Computed values

| compound | symmetry | method | remark | result |
|---|---|---|---|---|
| Al8As3PSb4 | C2 | r²SCAN | - | unit cell volume 820.3 Å³; number of formula units Z 2; volume per atom 25.63 Å³ |
| ZrTaGe2 | P4/mmm | GGA-PBEsol | - | volume of the unit cell (Z = 1) 74.25 Å³ |
| MnNi4In | F-43m | r²SCAN | - | cell volume V (24 atoms) 305.3 Å³ |
| Fe2TiIn | P4/mmm | r²SCAN | - | volume of the conventional unit cell 60.92 Å³; number of atoms in the cell 4 |
| NbVW | I4mm | r2SCAN+rVV10 | - | unit cell volume 93.29 Å³; number of formula units Z 2; volume per atom 15.55 Å³ |
| Li4Ba3Si2N6 | C2/m | r²SCAN | - | cell volume 402.6 Å³; number of atoms in the cell 30 |
| Fr2AgBiBr3Cl3 | Fmm2 | r²SCAN | - | cell volume (40 atoms) 1378 Å³ |
| Al6N5P | P31m | r2SCAN+rVV10 | - | unit-cell volume (Z = 1) 139.8 Å³; volume per atom 11.65 Å³ |
| SrPdAlSi2 | I-4m2 | SevenNet-0 (machine-learned potential) | - | unit-cell volume (10 atoms) 191.7 Å³; volume per atom 19.17 Å³ |
| PrNi | Cmcm | r²SCAN | - | unit cell volume (8 atoms) 177.3 Å³ |
| GaAlSb2 | P-4m2 | GGA-PBE | - | conventional cell volume (4 atoms) 120.0 Å³ |
| PaOsB4 | Cmmm | r²SCAN | - | cell volume V 250.1 Å³; number of formula units Z 4 |
| NaTlRhMo2O3(PO4)3 | Pmn21 | r2SCAN+U | - | cell volume V 605.8 Å³; number of formula units Z 2 |
| PdNiSi | F-43m | LDA | - | volume of the conventional unit cell 164.8 Å³; number of formula units Z 4 |
| CdHg2ZnTe2S2 | Amm2 | r²SCAN | - | volume of the conventional unit cell 458.3 Å³; number of atoms in the cell 16; volume per atom 28.64 Å³ |
| MgZn2Se3 | Cm | r2SCAN+D3(BJ) | - | conventional cell volume 564.3 Å³; number of atoms in the cell 24 |
| SnSiC2 | Cm | GGA-PBEsol | - | unit cell volume 307.9 Å³; number of formula units Z 6 |
| wurtzite InP | P6_3mc | CHGNet 0.3.0+D3(BJ) (machine-learned potential) | - | unit cell volume 100.5 Å³; number of formula units Z 2; volume per atom 25.13 Å³ |
| CdZn2STe2 | C222 | r²SCAN | - | unit-cell volume 296.7 Å³; number of formula units Z 2 |
| Ta2Sn2S7Se | P3m1 | r2SCAN+D3(BJ) | - | conventional cell volume 258.3 Å³; number of atoms in the cell 12 |
| PbSi4C5 | Imm2 | GGA-PBEsol | - | unit cell volume (20 atoms) 231.2 Å³ |
| KB6 | Pm-3m | r2SCAN0 | - | volume of the conventional unit cell (Z = 1) 74.06 Å³; volume per atom 10.58 Å³ |
| L12 Ni3Al | - | LDA | doubtful | volume of the unit cell 42.21 Å³; number of atoms in the cell 4 |
| ZrNb3C2N2 | P3m1 | PET-OMat-S (machine-learned potential) | - | cell volume 91.58 Å³; number of formula units Z 1 |
| CsRbCd2BrCl5 | Pmc2_1 | r2SCAN+rVV10 | - | volume of the conventional unit cell (20 atoms) 573.2 Å³; volume per atom 28.66 Å³ |
| Mn3SiO8 | P2 | r2SCAN+U | - | volume of the unit cell 105.0 Å³; number of formula units Z 1; volume per atom 8.750 Å³ |
| Ti6AuAs2 | P-62m | PET-OMat-S (machine-learned potential) | - | unit cell volume (Z = 1) 151.1 Å³ |
| HfPdZn2 | F-43m | HSE | - | unit-cell volume 257.1 Å³; number of formula units Z 4 |
| Rb2Li4UO6 | P-3m1 | GAM | - | cell volume (Z = 1) 192.5 Å³ |
| Y4SbAsS3 | P-6m2 | r²SCAN | - | volume of the unit cell (9 atoms) 236.6 Å³ |
| Al2N | P3m1 | r²SCAN | - | unit-cell volume (Z = 4) 155.9 Å³; volume per atom 12.99 Å³ |
| LaTaC2 | R-3m | LDA | - | unit-cell volume (hexagonal axes, Z = 3) 167.8 Å³ |